{"compound": "AgCuCa", "space_group": "P2₁/c, #14", "method": "r²SCAN", "volume-specific absorption cross-section σ_abs/V of a small sphere in H₂O (400–700 nm) [μm²/μm³]": 32, "volume-specific absorption cross-section σ_abs/V of a small sphere in H₂O (700–1350 nm) [μm²/μm³]": 4.5}
{"compound": "TaScO₄", "space_group": "P2₁/c, #14", "method": "r²SCAN", "optical permittivity ε_opt": 4.85, "lattice contribution to the permittivity ε_latt": 59.5, "refractive index (RI)": 2.20, "linear birefringence": 0.123, "sub-gap reflectivity R": 0.141, "electronic polarizability α_e [Å³ per formula unit]": 9.56}